PBEsol predicts that PbCd2S3 (P-3m1) (on the lattice of Mg2PbS3) (remark: doubtful: the gap is so narrow that the bands may be inverted) has a conduction-band effective mass of 0.22 m₀. MACE-MPA-0 (machine-learned potential) gives ZnCo4Nb3 (R-3m) an incompressibility of 185 GPa. HSE06 predicts that CuRuMo (I4mm) has a density of electronic states g(E) within roughly 0.2 eV on either side of the Fermi level of 0.595 states/eV per atom and a mean magnitude of the group velocity on the Fermi surface of 3.726 10⁵ m/s. r2SCAN + SOC gives CrNaGe2O6 (C2/c) a μ_orb of Cr (spins ∥ b) of -0.029 μ_B. r2SCAN+rVV10 predicts that P63/mmc C(0001) on Fm-3m MgO(100) has a smallest cross-interface atomic separation of 3.29 Å and an interface dipole Δ of -0.34 eV. r²SCAN gives TaRhPt4 (C2/m) a G of 106 GPa, an elastic modulus (E) of 283 GPa, a Poisson's ratio ν of 0.33, a mass per unit volume of 19.3 g/cm³, a B of 280 GPa and an elastic anisotropy (universal index) of 0.49. r2SCAN+rVV10 gives amorphous Hf70Al30 oxide (remark: a learned potential made the glass) a harmonic specific heat at 100 K of 0.124 J/(g K), a harmonic specific heat at 150 K of 0.189 J/(g K), a harmonic specific heat at 200 K of 0.244 J/(g K), a harmonic specific heat at 250 K of 0.286 J/(g K), a harmonic specific heat at 300 K of 0.317 J/(g K) and a harmonic specific heat at 400 K of 0.359 J/(g K). SCAN+rVV10 predicts that Ga2Au4Mg2Sr3 (P-3m1) has a density of electronic states g(E) within roughly 0.4 eV on either side of the Fermi level of 0.489 states/eV per atom. r²SCAN predicts that wurtz-stannite CdCu2SiSe4 has a mass per unit volume of 5.40 g/cm³, an E_compound − E_competing phases of -3 meV atom⁻¹ and an E_coh of 3.43 eV/atom. r2SCAN + SOC predicts that mobile electrons in AsSe2 (C2/m) (remark: The undoped crystal's own electrons and holes change the coefficient by 10 μV/K or more up to 10¹⁹ per cm³ at 900 K, and the second set's often at heavier doping and lower temperature too. Those values hang on the gap, and on giving electrons and holes the same relaxation time. r2SCAN usually makes a gap too narrow. HSE06 gives these bands a gap of 1.08 eV) has a maximum power factor per unit relaxation time (PF/τ) for Seebeck magnitudes ≥ 100 μV/K at 300 K of 5.4 ×10¹⁰ W/(m K² s) and a maximum power factor per unit relaxation time (PF/τ) for Seebeck magnitudes ≥ 100 μV/K at 600 K of 17 ×10¹⁰ W/(m K² s). r2SCAN+U gives Ti2MgO4 (Imma) a specific isochoric heat capacity cv at T = 298 K of 0.718 J/(g K). G0W0+BSE gives Li2BaI4 (C2/m) a binding energy of the first direct exciton of 1.127 eV, an energy of the lowest optically active exciton of 5.277 eV and a n_BSE(589 nm) of 1.829. r²SCAN gives IrAlSr2O6 (Fm-3m) a formation energy of -2.47 eV/atom. r2SCAN+rVV10 gives GaZn3AgS5 (P1) a net magnetization of 0.00 μ_B/atom. r²SCAN predicts that anatase HfO2 (I41/amd) has a mean vibrational wavenumber of the Hf sublattice of 171 cm-1 and a mean vibrational wavenumber of the O sublattice of 449 cm-1. HSE12 gives Mo2Zr3HfSi4 (Amm2) a cell volume per atom of 16.8 Å³/atom.